DFT results

## hexagonal yttrium mononitride [P63/mmc]
r²SCAN results
ab-plane hole mass: 1.1 mₑ
c-axis hole effective mass: 0.18 mₑ

## Li4NiMn3(PO4)4 [Pm]
r2SCAN+U results
c-axis hole effective mass: 4.8 mₑ
hole effective mass along the b axis: 7.7 mₑ